Sr5Al9 in R-3m, (01-12) surface, ending in Sr over Al and Sr by r²SCAN -> vacuum work function 2.45 eV
Ti₃WN₄ in Cmm2, No. 35 by PET-OMat-S (machine-learned potential) -> cell volume per atom 9.8 Å³ per atom